Calculated properties

SOGGA predicts that Nb4Si4TaTi (space group P4/m) has a cell volume of 152.8 Å³, a number of atoms in the cell of 10 and a volume per atom of 15.28 Å³.
DFT (PBEsol) gives LaNi2Ga (space group R-3m) a unit cell volume (hexagonal axes, Z = 3) of 212.1 Å³.
r2SCAN+D4 predicts that bulk Janus 3R-MoSSe has a unit-cell volume (hexagonal axes) of 174.0 Å³ and a number of atoms in the cell of 9.
r2SCAN+U gives FMnO (space group C2) a conventional cell volume (Z = 16) of 518.9 Å³ and a volume per atom of 10.81 Å³.
r2SCAN+rVV10 predicts that F2O7V8 (space group R-3m) has a unit cell volume (hexagonal axes, Z = 3) of 513.1 Å³.
SCAN gives AlAs3GaIn (space group P3m1) a unit cell volume (6 atoms) of 147.3 Å³ and a volume per atom of 24.55 Å³.
MACE-MPA-0 (machine-learned potential) predicts that CNNb2Ti2 (space group P3m1) has a cell volume (Z = 1) of 80.22 Å³.
DFT (r2SCAN) gives CsLi3Se12Ta4 (space group Im-3) a cell volume V of 916.8 Å³ and a number of atoms in the cell of 40.